compound	space group	theory	result
AgCuGa₂S₂Te₂	C2	DFT (LDA)	cell volume 370.7 Å³; number of formula units Z 2
CNNbW	P3m1	PET-OMat-S (machine-learned potential)	conventional cell volume 43.80 Å³; number of formula units Z 1; volume per atom 10.95 Å³
NaAu2N	P4/mmm	DFT (LDA)	volume of the unit cell 80.41 Å³; number of formula units Z 1
Pt₂GaGe₃ (platinum gallium germanide)	P4̄m2	DFT (r2SCAN)	unit cell volume (6 atoms) 107.2 Å³
BrEu₂I₃	Pmc2₁	r2SCAN+rVV10	volume of the unit cell 413.9 Å³; number of formula units Z 2
B₆BrCs₂KO₁₀	Cm	DFT (r2SCAN)	unit cell volume 565.2 Å³; number of formula units Z 2; volume per atom 14.13 Å³
MgPt3	Pm-3m	EAM (force field)	cell volume V 62.43 Å³; number of atoms in the cell 4
molybdenum(III) iodide (MoI₃)	C2/m	BEEF-vdW	volume of the unit cell (16 atoms) 641.7 Å³; volume per atom 40.10 Å³
CsNiCrF₆ (cesium nickel chromium fluoride)	Imma	r2SCAN+U	unit cell volume (Z = 4) 547.2 Å³
ordered YGa₀.₇₅Al₀.₂₅N₂	P3m1	DFT-PBEsol	volume of the conventional unit cell 230.1 Å³; number of atoms in the cell 16
M-type lutetium orthotantalate	-	DFT (r2SCAN)	unit cell volume (24 atoms) 284.0 Å³; volume per atom 11.83 Å³
SmAgAs₂ (samarium silver arsenide)	Pnma	DFT (r2SCAN)	volume of the unit cell (Z = 4) 341.3 Å³; volume per atom 21.33 Å³